Calculations on ThCs2I6 (space group P-3m1, #164) with PBE yield a formation energy of -1.44 eV/atom.
Calculations on Bi5Cd2Li5 (space group P4mm, #99) with r2SCAN+rVV10 yield a formation energy of -0.29 eV/atom.
Calculations on Ni2BaGe (space group Cmcm, #63) with r²SCAN yield a formation energy of -0.35 eV/atom.
With r²SCAN, we obtain for GaIn4AuNi2 (space group R-3m, #166) a formation energy of -0.24 eV/atom.
With r²SCAN, we obtain for TcMgAs (space group P4/nmm, #129) a formation energy of -0.33 eV/atom.
Calculations on CsSbSe2 (space group R-3m, #166) with r²SCAN yield a formation energy of -0.76 eV/atom.
Calculations on Al3ZnGd2 (space group P6_3/mmc, #194) with PBE yield a formation energy of -0.46 eV/atom.
With r²SCAN, we obtain for Sc2CP (space group P6_3/mmc, #194) a formation energy of -0.96 eV/atom.